Within DFT (r2SCAN), cesium heptafluoroxenate(VI) (P2$_{1}$3, #198) is found to have an occupation n_5p per Cs atom of 6.0, a centroid of the occupied Cs 5p PDOS (E$_{VBM}$ = 0) of -4.42 eV, an occupation n_5p per Xe atom of 2.2, a centroid of the occupied Xe 5p PDOS (E$_{VBM}$ = 0) of -7.20 eV, an occupation n_2p per F atom of 5.5 and a centroid of the occupied F 2p PDOS (E$_{VBM}$ = 0) of -2.44 eV.